DFT results

## YTaO₄(111̄) deposited on SrGeO₃(101̄)
r2SCAN+rVV10 with HSE06 band edges results
valence offset (film less substrate): 0.483 eV
conduction offset (film less substrate): 0.846 eV

## InAlP₂ (I4̄2d)
r²SCAN results
electron mass (in the ab plane): 0.28 m_e
electron mass (along c): 1.2 m_e

## CeInSn2Br8 (P2/m), 119Sn Mössbauer spectrum
r²SCAN results
isomer shift against CaSnO3 or SnO2 (Sn): 4.19 mm/s
quadrupole splitting (Sn): 0.34 mm/s
field gradient Vzz (Sn): -4.09 ×10²¹ V/m²
field gradient's asymmetry (Sn): 0.32

## ScPd₂Zn₁₀ (Fmmm)
r²SCAN results
unscreened plasma energy of free electrons: 5.41 eV
least unscreened plasma energy over polarisations: 5.29 eV
lowest plasmon: 12.05 eV
plasmonic quality −ε1/ε2 at 633 nm: 0.61
sunlight absorbed by an opaque piece: 29 %
daylight through a 10 nm film: 28 %

## Ca₂Pt₄CuAs₃ (P4̄m2)
r²SCAN results
field gradient Vzz (Ca): 0.28 ×10²¹ V/m²
field gradient's asymmetry (Ca): 0.18
quadrupole coupling size (Ca): 0.275 MHz
highest NQR line (Ca): 0.059 MHz
field gradient Vzz (Cu): 1.28 ×10²¹ V/m²
field gradient's asymmetry (Cu): 0.00

## beta-NaFeO2-type ZnGeN₂, uniaxially strained by +1% along [001]
HLE17 results
theoretical band gap: 2.42 eV
measured: unstrained ZnGeN2 (Pna21): band gap = 3.3 eV (approximate value)

## SrNiSeO₆ (P312), at the lattice parameters of SrNiTeO₆
GGA-PBEsol results
lowest optical phonon at the zone centre (negative if imaginary): 108.9 cm⁻¹

## Pd₃TlH (Pm3̄m)
r²SCAN results
rms displacement along one axis at 298 K (Pd): 0.087 Å
rms displacement along one axis at 298 K (Tl): 0.081 Å
rms displacement along one axis at 298 K (H): 0.237 Å

## KTaO₃ (Pm3̄m), Sn dopant on a Ta site (SnTa), 1 out of 8
r²SCAN results
remark: doubtful
net spin moment of the cell: 0.332 μB
largest spin moment on one atom: 0.032 μB

## Pnma SrSnO3(010) on Pm-3m SrTiO3(100)
r2SCAN+rVV10 results
work of separation: 2.97 J/m²
shortest distance across: 1.95 Å
interface dipole: -2.65 eV

## TlCuThSe₃ (Cmcm), interstitial H (Hᵢ)
HSE results
transition level above valence band (+1/-1): 0.97 eV
transition level below conduction band (+1/-1): 1.29 eV

## F-terminated diamond(110) covered by Ru₂Si
r2SCAN with HSE06 band edges results
remark: this method failed its lab check
electron barrier: 1.11 eV
hole barrier: 4.18 eV

## CeIn₃Br₆ (P2₁/c)
r2SCAN+U results
mean Bader charge (Ce): 1.98 e
mean Bader charge (In): 0.76 e
mean Bader charge (Br): -0.71 e

## SeO₂(100) grown on ZrSiO₄(110)
r2SCAN+rVV10 results
work of separation: 0.48 J/m²
shortest distance across: 2.30 Å
interface dipole: -0.29 eV

## Mg5Rh4Ag (P4/mmm)
r²SCAN results
interband ε2 (3 eV): 7.2
interband ε2 (5 eV): 4.6

## Cu₂CdSiS₂Se₂ (C2), Zn dopant on a Cd site (ZnCd), 1 out of 4
r²SCAN results
theoretical widest gap near the Fermi level: 1.091 eV
theoretical gap between filled and empty levels: 1.091 eV

## CaAuGe (P6₃/mmc)
r²SCAN results
density: 7.716 g/cm³
mean distance to the nearest neighbour: 2.773 Å
lattice constant a: 4.412 Å
lattice constant c: 7.907 Å
mean distance from the Au site to its 3 nearest neighbours: 2.547 Å

## NdOCl(001) with a Cu(100) overlayer
r2SCAN+rVV10 with HSE06 band edges results
remark: this method failed a lab check: a barrier's change between two metals on one substrate; 4f levels left out
electron barrier: 2.03 eV
hole barrier: 3.91 eV

## Ca2CoRu3Ge4 (P-4m2)
r²SCAN results
elastic constant (C11): 187 GPa
elastic constant (C12): 64.3 GPa
elastic constant (C13): 80.0 GPa
elastic constant (C33): 146 GPa
elastic constant (C44): 54.2 GPa
elastic constant (C66): 73.7 GPa

## Pd₂Pb₃ (P6₃/mmc)
GGA-PBEsol results
volume: 23.5 Å³ per atom

## ZrCr₂ (Cmcm)
r²SCAN results
unscreened plasma energy of free electrons: 2.24 eV
least unscreened plasma energy over polarisations: 2.16 eV
sunlight absorbed by an opaque piece: 41 %
daylight through a 10 nm film: 18 %
mean interband ε2 from 800 to 2500 nm: 49

## Y2Ni4CuGe3 (P-4m2)
r²SCAN results
bulk modulus: 135 GPa

## K2(AsF6)F2 (C2/m)
r2SCAN shifted to the HSE06 gap results
refractive index at long wavelengths: 1.38
electronic permittivity: 1.90
refractive index at 589 nm: 1.39
birefringence at long wavelengths: 0.130
birefringence at 589 nm: 0.151
Abbe number: 43

## amorphous S-Sb-Ge (24 at.% Sb and 18 at.% Ge, balance S)
r2SCAN+rVV10 results
remark: a learned potential made the glass
mean Born charge (Ge): 2.51 e
mean Born charge (S): -1.79 e
mean Born charge (Sb): 2.43 e

## amorphous SiC₀.₆₉₅ (2.348 g/cc)
r2SCAN+rVV10 results
remark: a learned potential made the glass
Cahill-Pohl minimum thermal conductivity at 300 K: 1.3 W/(m K)
Cahill-Pohl minimum thermal conductivity at high temperature: 1.7 W/(m K)
longitudinal speed of sound: 8.40 km/s
transverse speed of sound: 5.36 km/s

## Ir₂CrAl (I4/mmm)
r²SCAN results
shear modulus: 135 GPa
Young's modulus: 343 GPa
Poisson ratio: 0.27
density: 14.1 g/cm³
hydrostatic bulk modulus: 251 GPa
universal anisotropy index: 0.60

## RbCd(CO₃)F (P6̄m2)
r²SCAN results
field gradient Vzz (F): 9.82 ×10²¹ V/m²
field gradient's asymmetry (F): 0.00

## TaC(100) grown on cubic LaAlO₃(110)
r2SCAN+rVV10 results
remark: this method failed a lab check: work of separation
work of separation: 1.42 J/m²

## Ti3Zn2Ga (Cmmm)
r²SCAN results
remark: metallic, and in good metals electrons carry most of the heat
bulk over shear modulus: 1.80
longitudinal sound speed: 5.77 km/s
transverse sound speed: 3.26 km/s
mean sound speed: 3.63 km/s
Debye temperature: 433 K
minimum lattice thermal conductivity: 1.1 W/(m K)

## HfOS (P2₁3), at a temperature of 300 K
r²SCAN results
cubic forces at classical thermal displacements percent of harmonic: 13
four phonon percent of heat carrying phonons scattering: 3
tunnelling percent of conductivity: 1

## InAlP₂(001) covered by PdGe
r2SCAN with HSE06 band edges results
remark: this method failed a lab check: a barrier's change between two contacts on one III–V crystal; this method failed a lab check: a barrier's change between two nitrides or other such compounds on Si or Ge
electron barrier: 1.39 eV
hole barrier: 0.84 eV

## BaCuAlSi2 (I-4m2)
HISS results
lowest optical phonon at the zone centre (negative if imaginary): -32.41 cm⁻¹